CrV2Se6 (C2/m) was studied in r2SCAN+rVV10, where its layer net moment equals 0.42 μB per formula unit, its layer thickness between outermost nuclei equals 3.18 Å, its layer strain when freed equals -0.3 %, its layer spacing in the crystal equals 6.33 Å and its shortest contact between layers equals 3.76 Å.